| crystal | space group | system | functional | remark | result |
|---|---|---|---|---|---|
| CaO6RhTe | No. 149 | - | hybrid DFT (HSE06) | - | calculated band gap E_g 1.7 eV |
| InNbO6Sr2 | No. 14 | - | r2SCAN+D3 | - | ε_∞ 4.32 |
| Ca5In2Sb6 | No. 55 | 600 K | r2SCAN+rVV10 | - | lattice component of thermal conductivity (κ_l) 0.76 W/(m K); isotopically pure κ_ph 0.77 W/(m K); phonon thermal conductivity for a grain size of 100 nm 0.67 W/(m K); lattice thermal diffusivity α_L 0.56 mm²/s; ρc_v 1.36 MJ/(m³ K); mode-heat-capacity-weighted average anharmonic linewidth as a percentage of frequency 4.7 |
| amorphous Ge14Ga8Te78 | - | - | r2SCAN+rVV10 | a learned potential made the glass; this method failed its lab check; its conductivities tend to be low | vibrational thermal conductivity at 100 K in the Allen–Feldman model 0.122 W/(m K); vibrational thermal conductivity at 150 K in the Allen–Feldman model 0.126 W/(m K); vibrational thermal conductivity at 200 K in the Allen–Feldman model 0.127 W/(m K); vibrational thermal conductivity at 250 K in the Allen–Feldman model 0.128 W/(m K); vibrational thermal conductivity at 400 K in the Allen–Feldman model 0.129 W/(m K); vibrational thermal conductivity at 500 K in the Allen–Feldman model 0.129 W/(m K) |
| OPYZn | No. 166 | - | r2SCAN+SOC | - | σ_a/τ (undoped, 900 K) 0.0015 ×10¹⁸ per Ω m s; intrinsic c-axis conductivity per unit relaxation time (σ_c/τ) at T = 900 K 0.00030 ×10¹⁸ per Ω m s |
| AsMgSbSr2 | No. 36 | - | HSE06+SOC | - | σ/τ at zero doping and T = 900 K 0.0015 ×10¹⁸ per Ω m s |
| CsLiTe2Zn | No. 119 | - | r2SCAN+rVV10 | - | electron band mass 0.24 m_e |
| Gd4Mo4O11 | Pbam | 155Gd Mössbauer spectrum | DFT (r2SCAN) | - | mean IS (vs. SmPd3 source) 0.54 mm/s |
| Cu4InLa | No. 216 | (001) biaxial strain, ε = +2% | DFT-PBEsol | - | calculated band gap E_g 0.0 eV |
| NiAl(110) on Al-ended V2AlC(0001) (211 MAX structure) | - | - | r2SCAN+rVV10 | - | interfacial cleavage energy 3.08 J/m2; work of adhesion (capped at twice the metal surface energy) 3.08 J/m2; contact angle 57.3 degrees; interface spacing 2.16 Å |
| CCoY | No. 131 | - | DFT (r2SCAN) | - | electric field gradient V_zz at C -2.65 ×10²¹ V/m²; asymmetry parameter of the electric field gradient at C 0.04 |
| AlCrSbO6 | P42nm | - | r2SCAN+U | - | m_e* in the ab plane 4.1 m_e |
| CaLaMnSnO6 | P1 | - | r2SCAN+U and HSE06 | - | static ε_r 20 |
| Heusler Cu2InZr | - | at 6 gigapascals | PET-OMAD-S (machine-learned potential) | - | bulk modulus B 148 GPa |
| MgFe4Rh5 | P4/mmm | - | DFT (r2SCAN) | - | shear modulus μ 96.5 GPa; modulus of elasticity in tension 247 GPa; Poisson ratio (ν) 0.28; density ρ 9.24 g/cm³; bulk modulus under hydrostatic loading 187 GPa; elastic anisotropy index Aᵁ 0.21 |
| CuMgPdSn | No. 216 | - | DFT (r2SCAN) | - | second-order elastic constant C11 125 GPa; second-order elastic constant C12 102 GPa; second-order elastic constant C44 65.3 GPa |
| CoCuSb2 | No. 164 | - | DFT (r2SCAN) | - | formation energy per atom 0.0 eV atom⁻¹ |
| β-gallium sesquioxide | - | diffusion of the N_O-v_O complex, q = -1 | RPA+ on HSE06's orbitals | The program warned of gap_may_close; this method missed its lab check | migration energy barrier in the [0 1 0] direction 4.10 eV |
| La4Zn3 | No. 148 | - | DFT (r2SCAN) | - | lattice constant a 14.25 Å; length of lattice vector c 6.530 Å; density ρ 6.523 g/cm³; mean nearest-neighbour distance 3.197 Å |
| Y3Pd2Zn9 | Immm | - | DFT (r2SCAN) | - | Y 4d PDOS at E_F (states/eV/Y atom) 1.18; Pd 4d PDOS at E_F (states/eV/Pd atom) 0.17; Zn 3d PDOS at E_F (states/eV/Zn atom) 0.011 |
| Fe2La3 | No. 12 | - | DFT (r2SCAN) | metallic, and in good metals electrons carry most of the heat | Pugh ratio (K/G) 2.50; longitudinal wave velocity 2.71 km s⁻¹; S-wave velocity V_S 1.38 km s⁻¹; mean sound velocity v_m 1.55 km s⁻¹; θ_Debye 152 K; minimal lattice thermal conductivity (k_min) 0.33 W/(m K) |
| Mg6O8Ti | No. 225 | magnesium self-interstitial | r2SCAN with HSE06 band edges | further charges may be stable | N_unpaired (q = +2) 0.00; N_unpaired (q = +1) 1 |
| Al2GeO6Sr | No. 15 | nitrogen atom occupying an oxygen lattice site, crystallographic site 8f, atomic coordinates (0.14, 0.21, 0.7) | hybrid DFT (HSE06) | - | (+1/0) CTL above the VBM 1.09 eV; (+1/0) CTL below the CBM 4.53 eV; (0/-1) CTL above the VBM 2.72 eV; (0/-1) CTL below the CBM 2.89 eV |
| Fr2NpO4 | I4/mmm | - | DFT (r2SCAN) | - | nearest-neighbour Np–O distance 1.89 Å; nearest-neighbour Fr–O distance 3.15 Å |
| cubic Sc2O3 | Ia-3 | N on O's site next to Si on Sc's site | hybrid DFT (HSE06) | N_O–Si_Sc(+6) may not be converged; the host may rearrange around N_O–Si_Sc(+6); shallow levels aren't counted | highest stable charge state q_max 6 e |
| MnPdAuZn | I-4m2 | - | DFT (r2SCAN) | - | electric field gradient V_zz at Mn -1.60 ×10²¹ V/m²; asymmetry parameter of the electric field gradient at Mn 0.00; size of the Mn NMR quadrupolar coupling C_Q 12.8 MHz; highest ν_NQR(Mn) 3.83 MHz; asymmetry parameter of the electric field gradient at Pd 0.00 |
| La2TeO6 | P21 | - | DFT (r2SCAN) | - | electron self-trapping energy 1.20 eV; depth of the electron polaron state below the conduction band minimum 2.80 eV; electron self-trapping energy at a metal or metalloid site 1.20 eV |
| Fe7Sn | I4/mmm | - | PET-OMat-S (machine-learned potential) | - | Voigt–Reuss–Hill shear modulus 59.35 GPa; E_VRH 153.8 GPa; elastic modulus C11 221.3 GPa; elastic modulus C12 48.21 GPa; elastic modulus C13 109.2 GPa; elastic modulus C33 153.2 GPa |
| KAg2AsO4 | I222 | - | HSE12s | - | calculated band gap E_g 1.9 eV |
| Cu2Ga2Te3S | C2 | (20-1) surface, ending in Te over Ga, from the bulk band edges | hybrid DFT (HSE06) | - | E_vac − E_CBM 3.7 eV |
| C7H6Cl2N2S | No. 2 | - | r2SCAN+rVV10 shifted to the HSE06 gap | - | refractive index extrapolated to infinite wavelength 1.86; ε_∞ 3.45; real part of the complex refractive index at 589 nm 1.91; long-wavelength birefringence 0.407; birefringence at 589 nm 0.462; ν_d 21 |
| Ni4Os3 | No. 139 | - | DFT (r2SCAN) | - | bulk modulus B 277 GPa |